Electron transport in tetragonal Zn2GeTe4 (I-42m, tetragonal) was studied in HSE06 + spin-orbit coupling, where its 900 K Seebeck coefficient when doped to 1e+18 carriers per cubic centimeter equals -498 uV/K, its 900 K Seebeck coefficient when doped to 1e+19 carriers per cubic centimeter equals -392 uV/K, its 900 K Seebeck coefficient when doped to 1e+20 carriers per cubic centimeter equals -217 uV/K and its 900 K Seebeck coefficient when doped to 1e+21 carriers per cubic centimeter equals -94 uV/K.
Within r2SCAN+rVV10 with HSE06 band edges, a tetragonal MgGeAs2(001)/tetragonal BaZrN2(001) heterostructure is found to have a valence-band offset (MgGeAs2 minus BaZrN2) of 1.34 eV and a conduction-band offset (MgGeAs2 minus BaZrN2) of 0.87 eV.
Within r²SCAN, Y6MgAl5 (Cmmm) is found to have an elastic constant C11 of 141 GPa, an elastic constant C12 of -0.9 GPa, an elastic constant C13 of 51.1 GPa, an elastic constant C22 of 137 GPa, an elastic constant C23 of 51.0 GPa and an elastic constant C33 of 85.4 GPa.
Na migration by the interstitial mechanism in NaGaCl4 (P212121) (charge: 1, path: the easiest) was studied in HSE06 on a learned potential's paths, where its migration energy equals 0.15 eV.
Within r²SCAN, tetragonal BaPd2Al2 (I4/mmm, tetragonal) is found to have a bare plasma frequency ω_pl of 5.25 eV, a Fermi velocity v_F (rms) of 7.10 ×10⁵ m/s, a bulk resistivity × electron mean free path of 13.0 ×10⁻¹⁶ Ω m², a minimum unscreened plasma frequency of 3.49 eV, a maximum plasma frequency of 5.94 eV and a ρλ product along the best axis of 10.3 ×10⁻¹⁶ Ω m².
Within r2SCAN+rVV10, P-62m TaN(11-20) on Amm2 BaTiO3(100) is found to have a d_min (film–substrate) of 1.88 Å.
Within HSEsol+SOC, monoclinic C3HITe3 (P2_1/c, monoclinic) (under an applied pressure of 4 GPa) is found to have a calculated bandgap of 0.9 eV.
orthorhombic ordered AlP0.25As0.25Sb0.5 (Amm2, orthorhombic) was studied in HSE03, where its reciprocal of the direction-averaged inverse hole effective mass equals 0.235 m₀.
The (100) surface of GdNi4P2 (P42/mnm) (ending in half a plane of Gd over Ni) was studied in r²SCAN, where its mean of the two principal surface stresses (tension positive) equals 1.2 N/m.
Within r²SCAN, orthorhombic NbFeIr (Imma, orthorhombic) is found to have an electronic density of states N(E_F) with SO coupling of 0.85 per eV per atom and a spin-orbit-corrected cohesive energy E_coh of 6.12 eV atom⁻¹.
I-42d ZnGeP2(110) on I-42d CuAlSe2(110) was studied in r2SCAN+rVV10, where its work of separation W_sep equals 1.58 J m⁻², its closest approach of atoms across the junction equals 2.21 Å and its interface dipole equals 0.09 eV.
orthorhombic BaCaBi3 (110) (Pnna, orthorhombic) was studied in r²SCAN (remark: on (110), N next to Ba and Ca, H to Bi), where its r2SCAN energy of NH3 fragments coadsorbed on neighboring sites equals 0.01 eV.